DFT results

With DFT (r2SCAN), we obtain for FeRh₁₂Pt₃ [P4/mmm] a mean Bader charge on iron atoms of 0.78 e, a mean Bader charge on rhodium atoms of 0.01 e and a mean Bader charge on platinum atoms of -0.30 e.